Simulation summary

r2SCAN+U gives BiFeO4 (I41md) a conventional cell volume (Z = 4) of 291.4 Å³ and a volume per atom of 12.14 Å³. PBEsol gives Mg2BiVN4 (I-4m2) a cell volume V of 177.5 Å³ and a number of formula units Z of 2. HSE06 gives Ta5VRhSb (Pmm2) a volume of the conventional unit cell of 138.0 Å³ and a number of formula units Z of 1. PET-OMAD-S (machine-learned potential) gives rhombohedral germanium selenide (R3m) a cell volume (hexagonal axes, Z = 3) of 132.1 Å³ and a volume per atom of 22.02 Å³. r2SCAN+rVV10 predicts that BaMnS2 (P4/nmm) has a conventional cell volume of 195.8 Å³, a number of formula units Z of 2 and a volume per atom of 24.47 Å³. PBEsol predicts that TiPd2 (I4/mmm) has a conventional cell volume (Z = 2) of 89.38 Å³. HSE12s predicts that Ti4NbW3Cu4 (P-1) has a unit cell volume (24 atoms) of 357.2 Å³. r2SCAN gives Li2MgBr4 (Pmn21) a conventional cell volume (Z = 2) of 402.1 Å³. MACE-MPA-0 (machine-learned potential) gives LaIrNiAs2 (P4/nmm) a conventional cell volume of 184.0 Å³, a number of formula units Z of 2 and a volume per atom of 18.40 Å³. HSE06 gives Ga2SnTe (I-42d) a conventional cell volume of 482.3 Å³, a number of formula units Z of 4 and a volume per atom of 30.15 Å³. revPBE predicts that EuCdGeSe4 (Ama2) has a unit-cell volume of 820.4 Å³ and a number of formula units Z of 4. LDA predicts that HfPdCuIn (F-43m) has a unit-cell volume (Z = 4) of 256.2 Å³. optB88-vdW predicts that HgSe (mercury selenide) (R3m) has a unit cell volume (hexagonal axes) of 551.5 Å³, a number of formula units Z of 9 and a volume per atom of 30.64 Å³. r2SCAN predicts that MgCdTe2 (P-4m2) has a unit-cell volume (4 atoms) of 137.9 Å³. LDA predicts that CrB2 (chromium diboride) (P63/mmc) has a volume of the unit cell of 89.91 Å³ and a number of atoms in the cell of 12. r2SCAN+D4 predicts that AtIBr2 (Cmc21) has a unit cell volume of 647.7 Å³ and a number of atoms in the cell of 16. MACE-MPA-0 (machine-learned potential) gives ZrSi2N4 (Pm) a unit cell volume (14 atoms) of 174.8 Å³ and a volume per atom of 12.49 Å³. EAM (force field) predicts that Mo4Ag (Fmmm) has a unit cell volume (20 atoms) of 322.5 Å³. MACE-MPA-0 (machine-learned potential) gives ZnGeO3 (C2/m) a volume of the unit cell (Z = 4) of 221.1 Å³. r2SCAN predicts that SnGe3O8 (P3221) has a cell volume V of 518.4 Å³ and a number of formula units Z of 3. r2SCAN+rVV10 gives Bi2Pd5Te6Br2 (P-3m1) a cell volume V (15 atoms) of 379.9 Å³ and a volume per atom of 25.33 Å³. rVV10 predicts that C12H12Cl4N2Pt (P-1) has a unit cell volume of 358.3 Å³, a number of formula units Z of 1 and a volume per atom of 11.56 Å³. RPBE predicts that HfNbCN (R3m) has a cell volume V (hexagonal axes) of 141.8 Å³ and a number of atoms in the cell of 12. r2SCAN+rVV10 predicts that AlH2P3O10·2H2O (P2/c) has a conventional cell volume (44 atoms) of 435.6 Å³. r2SCAN gives Ca11Fe2N10 (Cm) a cell volume of 802.7 Å³ and a number of atoms in the cell of 46. PBEsol predicts that SrScAl2 (Amm2) has a cell volume (8 atoms) of 197.1 Å³. PET-OMat-S (machine-learned potential) gives TiO2-II (Pbcn) a conventional cell volume (Z = 4) of 126.2 Å³ and a volume per atom of 10.52 Å³. HSE06 predicts that Ca2NiPd (Immm) has a unit cell volume of 169.6 Å³ and a number of atoms in the cell of 8. PBEsol predicts that IrPTe (Pca21) has a cell volume of 219.6 Å³ and a number of atoms in the cell of 12. EAM (force field) gives PtAgCu (P3m1) a unit-cell volume (3 atoms) of 43.12 Å³. EAM (force field) gives beta-PtAl a unit cell volume of 30.84 Å³, a number of formula units Z of 1 and a volume per atom of 15.42 Å³. r2SCAN gives Mg3N2 (P-3m1) a volume of the unit cell (Z = 1) of 57.20 Å³.